Computed values

Gd16Ir4In4O [F-43m]
functional: r2SCAN meta-GGA
density of electronic states at ε_F: 0.62 per eV per atom

Sc₃Ni₂Al₄ [P6̄]
functional: r2SCAN meta-GGA
density of electronic states at ε_F: 0.30 per eV per atom

La₂Pd₂SnP [P6̄m2]
functional: r2SCAN meta-GGA
density of electronic states at ε_F: 0.41 per eV per atom

V₂WRu [P4/mmm]
functional: r2SCAN meta-GGA
density of electronic states at ε_F: 0.47 per eV per atom

YbY₂Se₄ [Pnma]
functional: r²SCAN+rVV10
density of electronic states at ε_F: 0.38 per eV per atom

Pd₈Au₂Sn [C2/m]
functional: r2SCAN meta-GGA
density of electronic states at ε_F: 0.63 per eV per atom

MgZrCoPt [F4̄3m]
functional: r2SCAN meta-GGA
density of electronic states at ε_F: 0.35 per eV per atom

La₂Mg₁₆Ag [R3m]
functional: r2SCAN meta-GGA
density of electronic states at ε_F: 0.48 per eV per atom

YMo₆Se₄S₄ [P1]
functional: r2SCAN meta-GGA
density of electronic states at ε_F: 0.50 per eV per atom

Nb₂Mn₄Ga₃C₃ [C2/c]
functional: r2SCAN meta-GGA
density of electronic states at ε_F: 0.35 per eV per atom

La₂PdGa₇ [P4̄m2]
functional: r2SCAN meta-GGA
density of electronic states at ε_F: 0.36 per eV per atom

SrLa4Sb5 [Immm]
functional: r²SCAN+rVV10
density of electronic states at ε_F: 0.50 per eV per atom

YPd₄In [F4̄3m]
functional: r2SCAN meta-GGA
density of electronic states at ε_F: 0.48 per eV per atom

Pd4AgAl [P4/mmm]
functional: r2SCAN meta-GGA
density of electronic states at ε_F: 0.41 per eV per atom

SrCaPd₂As₂ [P3̄m1]
functional: r2SCAN meta-GGA
density of electronic states at ε_F: 0.68 per eV per atom

Ti₅Si₂C₃ MAX phase
functional: r2SCAN meta-GGA
density of electronic states at ε_F: 0.28 per eV per atom

Y2CoRh [P4/mmm]
functional: r2SCAN meta-GGA
density of electronic states at ε_F: 0.36 per eV per atom

Ba₂Ag₄AuZn₃ [P4̄m2]
functional: r2SCAN meta-GGA
density of electronic states at ε_F: 0.45 per eV per atom

Sc₄NiSi₈ [Pmm2]
functional: r2SCAN meta-GGA
density of electronic states at ε_F: 0.27 per eV per atom

MnCu₃Au₁₂ [P4/mmm]
functional: r2SCAN meta-GGA
density of electronic states at ε_F: 0.30 per eV per atom

TaV₂Co₅ [I4/mmm]
functional: r2SCAN meta-GGA
density of electronic states at ε_F: 0.74 per eV per atom

Ca₂Nb₃Ge₄ [P2₁/c]
functional: r2SCAN meta-GGA
density of electronic states at ε_F: 0.56 per eV per atom

UNiGa₅ [P4/mmm]
functional: r2SCAN meta-GGA
density of electronic states at ε_F: 0.48 per eV per atom

LaRh2As2 [I4/mmm]
functional: r2SCAN meta-GGA
density of electronic states at ε_F: 0.90 per eV per atom